Formula	Symmetry	Functional	one-dimensional root-mean-square displacement of oxygen at 0 K [pm]	one-dimensional root-mean-square displacement of oxygen at 300 K [pm]	one-dimensional root-mean-square displacement of zirconium at 0 K [pm]	one-dimensional root-mean-square displacement of zirconium at 300 K [pm]	one-dimensional root-mean-square displacement of hafnium at 0 K [pm]	one-dimensional root-mean-square displacement of hafnium at 300 K [pm]
Hf3ZrO8	P1	r2SCAN	5.2	6.9	3.1	5.6	2.7	5.4